Computed values

Cd2HgS2Te (P3m1)
functional: DFT (r2SCAN)
unit-cell volume (6 atoms): 171.8 Å³